Calculated properties

Formula  Space group  Functional  Birefringence Δn  Optical refractive index  lab value
β-Y<sub>2</sub>Si<sub>2</sub>O<sub>7</sub>  -  PBE0, of the electrons alone, at long wavelengths  0.055  1.713  Y2Si2O7 (phase not stated): refractive index 1.744 (at 589 nm, greatest principal value)
BaNb2O6  Amm2  r2SCAN, of the electrons alone, at long wavelengths  0.115  2.265  -
columbite-type Nb<sub>2</sub>NiO<sub>6</sub>  -  HSE06, on the structure from r2SCAN+U, of the electrons alone, at long wavelengths  0.114  2.228  -